Calculated properties

| crystal | space group | method | result |
|---|---|---|---|
| ZrVMn | Amm2 | DFT-r2SCAN | mean Bader basin volume (Zr) 16.0 Å³; mean Bader basin volume (V) 15.8 Å³; mean Bader basin volume (Mn) 17.6 Å³ |
| trigonal PdC (palladium carbide) | P-3 | r2SCAN+rVV10 | formation energy 0.09 eV/atom |